DFT results

Cs2In2(Te4O10)(TeO3)2 (P-1) was studied in LAK, where its formation energy per atom equals -1.48 eV/atom.